Within hybrid DFT (HSE06), CdCrRh2 (space group P4/mmm) (remark: doubtful: a missing or small moment may come from starting with too little spin, or none) is found to have a density of states within about 0.2 eV of the Fermi energy of 0.570 states/eV per atom, a Voigt–Reuss–Hill shear modulus of 93.80 GPa, a VRH-averaged elastic modulus E of 243.3 GPa, a c$_{11}$ of 377.4 GPa, a c$_{12}$ of 100.7 GPa and a c$_{13}$ of 139.9 GPa.
GdAu$_2$In (space group Fm$\bar{3}$m) was studied in DFT (r2SCAN), where its largest spin magnetic moment in an atom-centered sphere equals 7.08 μ_B.